Simulation summary

Q: What does r2SCAN+rVV10 give for Cs2ZnCl4 (space group Pnma)?
A: The mean Cs on-site force constant is 27 N/m, the mean Zn on-site force constant is 138 N/m and the mean Cl on-site force constant is 62 N/m.

Q: What does r2SCAN give for KUO3I (space group P2_1/m)?
A: The mean K on-site force constant is 29 N/m, the mean U on-site force constant is 667 N/m, the mean O on-site force constant is 199 N/m and the mean I on-site force constant is 44 N/m.

Q: What does r2SCAN give for BeAl2S4 (space group I-42m)?
A: The mean Be on-site force constant is 132 N/m, the mean Al on-site force constant is 210 N/m and the mean S on-site force constant is 170 N/m.

Task: estimate the r2SCAN+rVV10 result for Na3InCl6 (space group P-31c).
Answer: mean Na on-site force constant 36 N/m, mean In on-site force constant 173 N/m and mean Cl on-site force constant 63 N/m